First-principles data

The (101) surface of BaV4O9 (space group P2/c) (ending in half a plane of BaO5 over 2 O, from the bulk band edges) was studied in r²SCAN+U, where its surface ionization energy equals 5.57 eV.
Within hybrid DFT (HSE06), the orthorhombic CaWON2(010) surface (space group No. 26) (O-terminated, with Ca beneath, from the bulk band edges) is found to have a surface ionization energy of 5.57 eV.